Computed values

* Hf2PdCu3 (P4mm): PET-OMAD-S (machine-learned potential) volume of the unit cell (6 atoms) 90.94 Å³, volume per atom 15.16 Å³
* cubic ordered Cs0.25Li0.75TaS3 (Im-3): r2SCAN meta-GGA unit cell volume (40 atoms) 797.6 Å³
* KLiS (F-43m): DFT-LDA volume of the unit cell 290.5 Å³, number of atoms in the cell 12, volume per atom 24.21 Å³
* monoclinic Bi2ZnSnO8 (C2/c): r2SCAN meta-GGA unit cell volume (48 atoms) 593.3 Å³, volume per atom 12.36 Å³
* rhombohedral ordered AgBr0.5I0.5 (R3m): PET-OMat-S (machine-learned potential) cell volume (hexagonal axes, 12 atoms) 407.1 Å³, volume per atom 33.93 Å³
* LiOsO4 (C2/m): r2SCAN+rVV10 unit cell volume (24 atoms) 248.4 Å³
* trigonal Mg2Al2Se4S (P-3m1): vdW-DF3-opt2 cell volume V 203.0 Å³, number of formula units Z 1
* orthorhombic Zr2NbB4 (Immm): PET-MAD-S 1.6 (machine-learned potential) conventional cell volume (14 atoms) 161.1 Å³
* cubic W4Ta7Mo5 (P-43m): r2SCAN meta-GGA unit cell volume (16 atoms) 266.1 Å³
* orthorhombic Ba7Sn3N2 (Cmmm): r2SCAN meta-GGA unit-cell volume (Z = 2) 816.5 Å³
* tetragonal Cu4WO5 (P42/mnm): r2SCAN meta-GGA unit cell volume 529.2 Å³, number of formula units Z 4
* tetragonal YIr2Si2 (I4/mmm): r2SCAN meta-GGA volume of the conventional unit cell (10 atoms) 163.8 Å³, volume per atom 16.38 Å³
* monoclinic Nb2AsN (Pc): PET-MAD-S 1.6 (machine-learned potential) cell volume 122.7 Å³, number of atoms in the cell 8, volume per atom 15.34 Å³
* orthorhombic BaSrZrHfO6 (Pmmm): DFT (PBEsol) volume of the unit cell 142.3 Å³, number of formula units Z 1
* trigonal K2NaLi(SO4)2 (P3): r2SCAN meta-GGA conventional cell volume 180.9 Å³, number of formula units Z 1
* orthorhombic InTiF5 (Imm2): DFT (PBEsol) cell volume (14 atoms) 265.5 Å³, volume per atom 18.96 Å³
* rhombohedral Al3B2As5 (R3m): r2SCANh volume of the conventional unit cell (hexagonal axes, 30 atoms) 571.8 Å³
* trigonal Ga8Bi4As3Sb (P3m1): PET-OMAD-S (machine-learned potential) cell volume 444.0 Å³, number of formula units Z 1
* trigonal Ba3TeS2 (P-3m1): r2SCAN+rVV10 unit cell volume (Z = 1) 215.0 Å³
* θ-Al2O3 (C2/m): PET-MAD-S 1.6+D3(BJ) (machine-learned potential) unit cell volume (Z = 4) 185.6 Å³
* LaAcSeS2 (Pnma): r2SCAN+D4 cell volume (Z = 4) 544.4 Å³, volume per atom 27.22 Å³
* cubic ScSn3Si4 (Pm-3m): MACE-MPA-0 (machine-learned potential) cell volume V 175.2 Å³, number of formula units Z 1
* In5SnAs3Te (P1): r2SCAN meta-GGA volume of the unit cell (10 atoms) 315.1 Å³
* orthorhombic GaAl2As3 (Imm2): MACE-MPA-0+D3(BJ) (machine-learned potential) volume of the unit cell (Z = 2) 273.8 Å³, volume per atom 22.82 Å³
* tetragonal Ni4AgAl5 (P4/mmm): r2SCAN+rVV10 volume of the unit cell 125.2 Å³, number of atoms in the cell 10
* cubic Zn4SO7 (F-43m): PET-MAD-S 1.6 (machine-learned potential) cell volume (Z = 4) 550.0 Å³, volume per atom 11.46 Å³
* hexagonal SrZn2As2 (P63/mmc): r2SCAN meta-GGA unit cell volume 263.3 Å³, number of formula units Z 2, volume per atom 26.33 Å³
* KAg3ZrSe2S2 (Cmm2): LAK cell volume V (18 atoms) 539.6 Å³
* rhombohedral ordered Ba2NBr0.5I0.5 (R-3m): r2SCANh unit cell volume (hexagonal axes, 24 atoms) 732.7 Å³
* AuAg4 (R-3m): PET-OMAD-S (machine-learned potential) unit cell volume (hexagonal axes) 249.9 Å³, number of formula units Z 3, volume per atom 16.66 Å³
* rhombohedral sodium hexafluorobismuthate (R-3): DFT-LDA cell volume (hexagonal axes) 335.5 Å³, number of formula units Z 3
* trigonal PtCu5Al4 (P3m1): MACE-MPA-0 (machine-learned potential) unit cell volume (Z = 1) 139.2 Å³